formula; space group; case; method; result
ZnNi9Cr2; P4/mmm; -; DFT-r2SCAN; "nearest neighbours (Cr–Ni) 2.48 Å; nearest neighbours (Ni–Ni) 2.49 Å; nearest neighbours (Ni–Zn) 2.49 Å"
AgPd3Mg4; R-3m; -; DFT-r2SCAN; bulk modulus 94 GPa
LaCs3F6; Ia-3; compare: mixture; RPBE against the same mixture relaxed again; energy in RPBE above the mixture of its competing phases -56 meV per atom
C7H14BrNO; P-1; -; r²SCAN with spin–orbit coupling; "valence spin splitting 0.00 meV; valence spin splitting coefficient α 0.00 eV Å; conduction spin splitting 0.00 meV; conduction spin splitting coefficient α 0.00 eV Å"
NiY4Sb; P2_1/m; -; DFT-r2SCAN; net spin moment (with spin-orbit coupling) 0.79 μB per formula unit
Ga3Ti5Sc; P6_3/mcm; -; DFT-r2SCAN; "field gradient Vzz (Sc) 2.14 ×10²¹ V/m²; field gradient's asymmetry (Sc) 0.00; quadrupole coupling size (Sc) 11.4 MHz; highest NQR line (Sc) 2.44 MHz; field gradient Vzz (Ga) 3.05 ×10²¹ V/m²; field gradient's asymmetry (Ga) 0.81"
NiCo5Sc6; Cmmm; -; r²SCAN with spin–orbit coupling; orbital moments (spins along a, Ni) 0.028 μB
Al3Pt5; Pbam; -; DFT-r2SCAN; nearest neighbours (Pt–Al) 2.53 Å